Formula & Symmetry & Theory & Enthalpy of formation [eV atom⁻¹] \\
\hline
Hf2CSe & R3m & r²SCAN & -1.32 \\